First-principles data

Within r2SCAN+U, MoTaCa₂O₆ (P2₁/m, No. 11) is found to have a total spin moment per formula unit of 0.00 μB. SnNi₂O₄ (Fd3̄m, No. 227) was studied in mBEEF (remark: not the ground state), where its magnetic moment equals 4.00 μB/formula unit.